ScTiSi [P4/nmm]; vdW-DF-cx; cell volume V (6 atoms) 106.9 Å³; volume per atom 17.82 Å³
Heusler Ru2MnSi; B3LYP; cell volume V 211.4 Å³; number of formula units Z 4
double perovskite Ba2AgO6I; MACE-MPA-0 (machine-learned potential); cell volume V (40 atoms) 636.6 Å³; volume per atom 15.91 Å³
KNa2Sb [Fm-3m]; MACE-MPA-0 (machine-learned potential); cell volume V 460.5 Å³; number of formula units Z 4